Simulation summary

HSE06 predicts that monoclinic I8 La2 Pb1 [C2/m] has a theoretical energy band gap of an isolated layer of 2.88 eV.
HSE06 gives monoclinic Cl2 Mn5 O12 Te4 [P21/c] a theoretical energy band gap of an isolated layer of 3.75 eV.
r²SCAN+rVV10 predicts that orthorhombic B2 Bi2 Ca1 O7 [Pnma] has a theoretical energy band gap of an isolated layer of 3.94 eV and a theoretical Eg (monolayer, with SOC) of 3.56 eV.
HSE06 gives GaSe [P-6m2] a theoretical energy band gap of an isolated layer of 2.98 eV.
HSE06 gives trigonal Pb2 Sb2 Te5 [P-3m1] a theoretical energy band gap of an isolated layer of 1.12 eV.
r²SCAN+rVV10 predicts that Sc2CCl2 [P-3m1] has a theoretical energy band gap of an isolated layer of 1.15 eV and a theoretical lowest single-layer direct bandgap of 1.45 eV.
r²SCAN+rVV10 predicts that trigonal Cl6 Li2 Te1 [P-31m] has a theoretical energy band gap of an isolated layer of 3.27 eV, a theoretical lowest single-layer direct bandgap of 3.36 eV and a theoretical Eg (monolayer, with SOC) of 3.03 eV.
HSE06 predicts that rhombohedral Ba1 Br2 H6 N2 [R-3m] has a theoretical energy band gap of an isolated layer of 5.11 eV.
HSE06 predicts that rhombohedral Be1 Te1 [R-3m] has a theoretical energy band gap of an isolated layer of 2.71 eV.
HSE06 gives monoclinic Pd1 Se4 Sn1 [P2/m] a theoretical energy band gap of an isolated layer of 1.15 eV.
HSE06 predicts that ZrSe3 [Cmcm] has a theoretical energy band gap of an isolated layer of 1.30 eV.
HSE06 predicts that monoclinic Br2 I1 Sc1 [C2/m] has a theoretical energy band gap of an isolated layer of 3.79 eV.